Computed values

SrIrZnSn2 (P4/nmm) by DFT (r2SCAN) -> volume 23 Å^3/atom
CaFe2Cl6 (C2/m) by r2SCAN+U+rVV10 -> energy above the hull (EAH) 29 meV/atom, ρ_calc 2.85 g/cm³
rhombohedral C₄SiTa₂Zr (R3m) by SevenNet-l3i5 (machine-learned potential) -> volume 11 Å^3/atom
monoclinic vanadium trifluoride (C2/c) by hybrid DFT (HSE06) -> computed electronic band gap 2.9 eV
rhombohedral As₂BaMg₂O₈ (R3̄) by DFT (r2SCAN) -> wavenumber ν̃ of the most intense IR line 773 cm^-1, integrated intensity of the strongest infrared absorption band 2120 km/mol, total IR intensity 6749 km/mol, highest polar LO phonon frequency 914 cm^-1
LaCo4B (P6/mmm) by r2SCAN+SOC -> magnetic polarization J (spin only) 0.65 T [observed: saturation moment per atom = 0.533 μB (CeCo4B type)]
tetragonal BiHf₂Ni₂ (P4/mbm) by DFT (r2SCAN) -> volume 17 Å^3/atom
U6CN5 (C2/m) by DFT (r2SCAN) -> magnetic moment per atom 0.0 Bohr magnetons per atom
monoclinic Br₅NaPt (C2/c) by r2SCAN+rVV10 -> energy above the hull (EAH) 64 meV/atom, cohesive energy per atom 2.79 eV per atom, ρ_calc 5.29 g/cm³, SOC-corrected formation energy -0.698 eV per atom
monoclinic LaLiPbSe₃ (P2₁/m) by r2SCAN+rVV10 shifted to the HSE06 gap -> computed absorption edge offset above Eg 0.43 eV, threshold energy for direct absorption of 10 per micrometer 3.03 eV, direct-transition absorption coefficient α(589 nm) 0.00 per μm, ideal solar cell efficiency for a 0.5 μm thick absorber with direct absorption only 9.8 %
(512̄) monoclinic MgNa₂Sc₂Te₅ surface (C2/m) by r2SCAN+rVV10 -> valence band maximum below the vacuum level 5.1 eV
triclinic F₈InZn₂ (P1̄) by r2SCAN+rVV10 -> EFG Vzz (Zn) 2.81 ×10²¹ V/m², EFG asymmetry (Zn) 0.97, magnitude of the Zn quadrupole coupling constant 8.28 MHz, highest NQR transition frequency for Zn 2.20 MHz, EFG Vzz (In) -5.97 ×10²¹ V/m², EFG asymmetry (In) 0.96
(111̄) monoclinic CuIrO₆Sr₃ surface (C2/c), top layer Sr, then Sr and 2 O, from the bulk band edges by DFT (r2SCAN) -> valence band maximum below the vacuum level 2.3 eV
cubic La₅Mg₂Ru₃ (I2₁3), ruthenium-99 Mössbauer spectra by DFT (r2SCAN) -> Ru isomer shift relative to Ru metal 0.09 mm/s, e²qQ for Ru -1.10 mm/s, EFG Vzz (Ru) -14.1 ×10²¹ V/m², EFG asymmetry (Ru) 0.51
Ca4GeTe2S3 (C2), -0.8% uniaxial strain along [100] by DFT (PBEsol) -> E(ε) − E(0) 0.423 meV/atom, uniaxial tensile stress (negative in compression) -0.657 GPa
trigonal CuLaP₂Zn (P3m1), 300 K by DFT (r2SCAN) -> κL 5.6 W/(m·K), κ_lat without phonon-isotope scattering 5.7 W/(m·K), κ_lat (grain size 100 nm) 3.9 W/(m·K), phonon thermal diffusivity 2.8 mm²/s, constant-volume heat capacity 1.99 MJ/(m³ K), heat-capacity-weighted anharmonic phonon linewidth as a percentage of frequency 1.7